Computed values

When Ir substituting for Si in a-Si₄N₂O₅ (mean over sites) is calculated with DFT-HSE06 (remark: this method missed its lab check in oxides; a learned potential made the glass; HSE06 spreads holes too much in silica), the vertical defect level above Ev, charge state +1 to 0 is 2.01 eV, the +1 → 0 charge transition level below the conduction band bottom, atoms fixed in the relaxed structure of charge state +1 is 3.44 eV, the vertical defect level above Ev, charge state 0 to -1 is 3.66 eV, the 0 → -1 charge transition level below the conduction band bottom, atoms fixed in the relaxed structure of charge state 0 is 1.79 eV, the vertical defect level above Ev, charge state -1 to 0 is 1.56 eV and the -1 → 0 charge transition level below the conduction band bottom, atoms fixed in the relaxed structure of charge state -1 is 3.89 eV.
When Ta substituting for Ga in a-Ga₂O₃ (mean over sites) is calculated with DFT-HSE06 (remark: this method missed its lab check; a learned potential made the glass), the vertical defect level above Ev, charge state +1 to +2 is 2.70 eV, the +1 → +2 charge transition level below the conduction band bottom, atoms fixed in the relaxed structure of charge state +1 is 1.05 eV, the vertical defect level above Ev, charge state 0 to +1 is 1.79 eV and the 0 → +1 charge transition level below the conduction band bottom, atoms fixed in the relaxed structure of charge state 0 is 1.93 eV.
We ran DFT-HSE06 on Pb substituting for Ti in a-TiO₂ (mean over sites) (remark: this method missed its lab check; a learned potential made the glass) and found that its vertical defect level above Ev, charge state -1 to -2 is 3.06 eV, its -1 → -2 charge transition level below the conduction band bottom, atoms fixed in the relaxed structure of charge state -1 is 1.18 eV, its vertical defect level above Ev, charge state -2 to -1 is 0.65 eV and its -2 → -1 charge transition level below the conduction band bottom, atoms fixed in the relaxed structure of charge state -2 is 3.59 eV.
We ran DFT-HSE06 on Y substituting for Al in a-Al₂SiO₅ (mean over sites) (remark: this method missed its lab check; a learned potential made the glass; HSE06 spreads holes too much in silica) and found that its vertical defect level above Ev, charge state +1 to 0 is 2.66 eV and its +1 → 0 charge transition level below the conduction band bottom, atoms fixed in the relaxed structure of charge state +1 is 3.07 eV.
We ran DFT-HSE06 on electrons trapped by the film itself in a-La₂O₃ (mean over sites) (remark: this method missed its lab check; a learned potential made the glass) and found that its vertical defect level above Ev, charge state -1 to 0 is 3.08 eV, its -1 → 0 charge transition level below the conduction band bottom, atoms fixed in the relaxed structure of charge state -1 is 1.68 eV, its vertical defect level above Ev, charge state -2 to -1 is 3.86 eV and its -2 → -1 charge transition level below the conduction band bottom, atoms fixed in the relaxed structure of charge state -2 is 0.90 eV.
We ran DFT-HSE06 on Cu on Si's site in amorphous Si3N4 (mean over sites) (remark: this method missed its lab check in oxides; a learned potential made the glass) and found that its vertical defect level above Ev, charge state -2 to -3 is 4.01 eV, its -2 → -3 charge transition level below the conduction band bottom, atoms fixed in the relaxed structure of charge state -2 is 0.20 eV, its vertical defect level above Ev, charge state -3 to -2 is 2.10 eV and its -3 → -2 charge transition level below the conduction band bottom, atoms fixed in the relaxed structure of charge state -3 is 2.11 eV.
We ran DFT-HSE06 on a B interstitial defect in a-HfSiO₄ (mean over sites) (remark: this method missed its lab check; a learned potential made the glass; often inside a band) and found that its vertical defect level above Ev, charge state +1 to +2 is 0.31 eV and its +1 → +2 charge transition level below the conduction band bottom, atoms fixed in the relaxed structure of charge state +1 is 5.63 eV.
We ran DFT-HSE06 on a F interstitial defect in a-Al₂HfO₅ (mean over sites) (remark: this method missed its lab check; a learned potential made the glass) and found that its vertical defect level above Ev, charge state 0 to -1 is 3.08 eV and its 0 → -1 charge transition level below the conduction band bottom, atoms fixed in the relaxed structure of charge state 0 is 2.69 eV.
We ran DFT-HSE06 on interstitial O in amorphous Y2O3 (mean over sites) (remark: this method missed its lab check; a learned potential made the glass; only 1 of 6 sites gave a value) and found that its vertical defect level above Ev, charge state 0 to +1 is -0.12 eV and its 0 → +1 charge transition level below the conduction band bottom, atoms fixed in the relaxed structure of charge state 0 is 5.27 eV.
We ran DFT-HSE06 on Fe on In's site in amorphous In2O3 (mean over sites) (remark: this method missed its lab check; a learned potential made the glass; often inside a band) and found that its vertical defect level above Ev, charge state 0 to +1 is 0.03 eV and its 0 → +1 charge transition level below the conduction band bottom, atoms fixed in the relaxed structure of charge state 0 is 2.12 eV.
When an Ag interstitial defect in a-Nb₂O₅ (mean over sites) is calculated with DFT-HSE06 (remark: this method missed its lab check; a learned potential made the glass; only 1 of 6 sites gave a value), the vertical defect level above Ev, charge state +3 to +2 is 2.20 eV and the +3 → +2 charge transition level below the conduction band bottom, atoms fixed in the relaxed structure of charge state +3 is 2.03 eV.
When Cu substituting for Ga in a-InGaZnO₄ (mean over sites) is calculated with DFT-HSE06 (remark: this method missed its lab check; a learned potential made the glass; only 1 of 6 sites gave a value), the vertical defect level above Ev, charge state -1 to -2 is 4.35 eV and the -1 → -2 charge transition level below the conduction band bottom, atoms fixed in the relaxed structure of charge state -1 is -1.58 eV.
We ran DFT-HSE06 on Zr on Al's site in amorphous AlN (mean over sites) (remark: this method missed its lab check in oxides; a learned potential made the glass; only 3 of 6 sites gave a value; often inside a band) and found that its vertical defect level above Ev, charge state +1 to 0 is 3.74 eV and its +1 → 0 charge transition level below the conduction band bottom, atoms fixed in the relaxed structure of charge state +1 is -0.16 eV.
We ran DFT-HSE06 on Mo substituting for W in a-WO₃ (mean over sites) (remark: this method missed its lab check; a learned potential made the glass) and found that its vertical defect level above Ev, charge state +1 to 0 is 2.72 eV, its +1 → 0 charge transition level below the conduction band bottom, atoms fixed in the relaxed structure of charge state +1 is 1.05 eV, its vertical defect level above Ev, charge state -1 to 0 is 1.99 eV and its -1 → 0 charge transition level below the conduction band bottom, atoms fixed in the relaxed structure of charge state -1 is 1.80 eV.
When interstitial Cu in amorphous ZrO2 (mean over sites) is calculated with DFT-HSE06 (remark: this method missed its lab check; a learned potential made the glass; only 2 of 6 sites gave a value), the vertical defect level above Ev, charge state 0 to -1 is 5.04 eV and the 0 → -1 charge transition level below the conduction band bottom, atoms fixed in the relaxed structure of charge state 0 is 0.08 eV.
When an Al interstitial defect in a-Sc₂O₃ (mean over sites) is calculated with DFT-HSE06 (remark: this method missed its lab check; a learned potential made the glass), the vertical defect level above Ev, charge state +1 to +2 is 2.28 eV and the +1 → +2 charge transition level below the conduction band bottom, atoms fixed in the relaxed structure of charge state +1 is 3.21 eV.
When a Cu interstitial defect in a-Ta₂O₅ (mean over sites) is calculated with DFT-HSE06 (remark: this method missed its lab check; a learned potential made the glass; only 1 of 6 sites gave a value), the vertical defect level above Ev, charge state 0 to +1 is 3.21 eV and the 0 → +1 charge transition level below the conduction band bottom, atoms fixed in the relaxed structure of charge state 0 is 1.67 eV.
We ran DFT-HSE06 on N on O's site in amorphous HfO2 (mean over sites) (remark: this method missed its lab check; a learned potential made the glass) and found that its vertical defect level above Ev, charge state 0 to +1 is 0.06 eV, its 0 → +1 charge transition level below the conduction band bottom, atoms fixed in the relaxed structure of charge state 0 is 5.62 eV, its vertical defect level above Ev, charge state 0 to -1 is 3.23 eV, its 0 → -1 charge transition level below the conduction band bottom, atoms fixed in the relaxed structure of charge state 0 is 2.39 eV, its vertical defect level above Ev, charge state -1 to 0 is 0.65 eV and its -1 → 0 charge transition level below the conduction band bottom, atoms fixed in the relaxed structure of charge state -1 is 4.97 eV.